| formula | symmetry | system | theory | remark | result |
|---|---|---|---|---|---|
| amorphous Y₂O₃ | - | Y-site Sr (SrY), averaged over sites | r2SCAN meta-GGA | the same calculation in HSE06 failed its lab check; a learned potential made the glass | (0/-1) level relative to the valence band maximum 0.39 eV |
| rhodochrosite (MnCO₃) | R-3c, #167 | - | rev-vdW-DF2 | - | computed minimum vertical gap between the valence and conduction bands 2.22 eV |
| RbNa₃Ga₄Se₆ | C2/m, #12 | - | r2SCAN+SOC | - | VB spin splitting 0.00 meV; spin-splitting parameter α of the valence band 0.00 eV Å; conduction-electron spin splitting 0.00 meV; conduction-band spin-splitting coefficient α 0.00 eV Å |
| CaYGaGe | Amm2, #38 | - | r2SCAN meta-GGA | - | wavelength of the reflectance dip 560 nm; reflectivity at the dip wavelength 40 % |
| IrSbS | Pca2₁, #29 | - | HSE06 hybrid DFT | - | computed energy band gap 1.82 eV |
| Mg₅Pd₂ZnIn₂ | P4/mbm, #127 | - | r2SCAN meta-GGA | - | Pd-4d N(EF) per eV per Pd atom 0.12; Zn-3d N(EF) per eV per Zn atom 0.004; In-5s N(EF) per eV per In atom 0.073; In-5p N(EF) per eV per In atom 0.53 |
| Ra₂GaGeN | P2₁/m, #11 | - | r2SCAN+rVV10 | - | magnitude of CQ(Ge) 23.6 MHz; highest nuclear quadrupole resonance frequency of germanium 3.89 MHz; main component Vzz of the EFG tensor at N -2.81 ×10²¹ V/m²; electric field gradient asymmetry η at the nitrogen nucleus 0.45; magnitude of CQ(N) 1.39 MHz; highest nuclear quadrupole resonance frequency of nitrogen 1.20 MHz |
| La₂O₂(O₂) | C2/m, #12 | electrons as charge carriers | r2SCAN+SOC | - | thermopower S with 1e+18 carriers/cm³ at 600 K -674 μV/K; thermopower S with 1e+19 carriers/cm³ at 600 K -476 μV/K; thermopower S with 1e+20 carriers/cm³ at 600 K -283 μV/K; thermopower S with 1e+21 carriers/cm³ at 600 K -116 μV/K |
| La2BeGeO6 | R-3 | - | r2SCAN meta-GGA | - | volume 10.7 Å3/atom |
| RbPaN₂ | R-3m, #166 | (0001)-oriented surface | r2SCAN meta-GGA | - | work function 1.39 eV |
| Sr₂Ag₂ZrS₅ | C2/m, #12 | - | r2SCAN meta-GGA | - | bulk elastic modulus 67 GPa |
| Pbam Pb3O4(100) on C2/m MgMoO4(010) | - | - | r2SCAN+rVV10 | - | interface separation energy 0.433 J/m²; minimum atom–atom distance between film and substrate 2.08 Å; potential step due to the interface dipole -0.205 eV |
| γ-PdCl2 | P21/c | - | rev-vdW-DF2 | - | reciprocal of the direction-averaged inverse hole effective mass 1.675 mₑ |
| Ruddlesden–Popper Sr₃Ru₂O₇ | I4/mmm, #139 | - | r2SCAN+DMFT at 600 K, paramagnetic | - | largest DMFT instantaneous on-site magnetic moment (z component) 1.82 μB; largest persistent on-site moment along one axis in the paramagnetic DMFT solution 1.17 μB; DMFT gap in the paramagnetic phase 0.0 eV |
| Heusler Ru2TaGa | Fm-3m | - | r2SCAN+rVV10 | - | ΔEf -0.66 eV/atom |
| Mg3In2 | R-3m | - | r2SCAN meta-GGA | - | per-atom electron population of the occupied In(5s) states 1.5; band center ε_5s − EF of occupied In states -5.11 eV; per-atom electron population of the occupied In(5p) states 2.7; band center ε_5p − EF of occupied In states -2.95 eV |
| K5NbO5 | C2/c | - | r2SCAN meta-GGA | - | electron DOS mass mde 0.60 mₑ; conduction-band effective DOS at 300 K 1.2e+19 cm⁻³; splitting between the lowest and second-lowest conduction bands 0.77 eV; mh* 20 mₑ; DOS effective mass m*_DOS (holes) 23 mₑ; valence band effective density of states Nv at 300 K 2.8e+21 cm⁻³ |
| TaFeNiAl | F-43m, #216 | - | r2SCAN meta-GGA | - | volume 13.2 Å3/atom |
| Ba2CuF6 | I4/mmm | (104) surface, ending in 1.5 F (out of CuF6) over Ba, CuF4.5 (out of CuF6) and Ba | r2SCAN meta-GGA | - | site-projected magnetic moment of the outermost Cu atoms 0.73 μB |
| FrK₂AgAu₂As₂ | C2/m, #12 | - | r2SCAN meta-GGA | - | absorption edge at α = 10 μm⁻¹ 1.896 eV; reflectivity R(λ = 589 nm) 35.27 %; index of refraction n for 589 nm light 3.728; absorption index k at 589 nm 0.825; index of refraction n for 193 nm light 1.298; absorption index k at 193 nm 1.104 |
| Ba₂GaTaO₆ | Fm-3m, #225 | - | r2SCAN meta-GGA | without LO-TO splitting | highest-frequency Γ mode without LO–TO splitting 789 cm⁻¹ |
| P63/mmc Ru(10-10) on R-3m CuFeO2(11-20) | - | - | r2SCAN+rVV10 | - | minimum atom–atom distance between film and substrate 2.10 Å; potential step due to the interface dipole 0.48 eV |
| PbHg4F10 | I4/m | - | r2SCAN shifted to the HSE06 gap | - | direct absorption onset at α = 1 μm⁻¹ 3.66 eV; computed excess of the optical onset over the energy gap 0.75 eV; direct absorption onset at α = 10 μm⁻¹ 3.67 eV; direct absorption coefficient at 589 nm 0.00 per μm; ideal solar cell efficiency η (thickness L = 0.5 μm, direct absorption) 0.5 % |
| NiPtAg₂O₄ | P2/m, #10 | uniaxial [010] strain of -1.5% | HSE06 hybrid DFT | - | volume 12.7 Å3/atom |